Computed values

Q: What does PET-OMat-S (machine-learned potential) give for Cd4Hg2TeSSe4 (space group Cm)?
A: The cell volume V (Z = 2) is 733.5 Å³.

Task: estimate the MS1 result for Ag5Pd (space group P2/m).
Answer: cell volume V 99.30 Å³ and number of atoms in the cell 6

Q: What does HSE06 hybrid DFT give for CuAg7 (space group Cmmm)?
A: The cell volume V (16 atoms) is 272.6 Å³.

Q: What does MACE-MPA-0 (machine-learned potential) give for Ta2W (space group P-1)?
A: The cell volume V (6 atoms) is 104.5 Å³.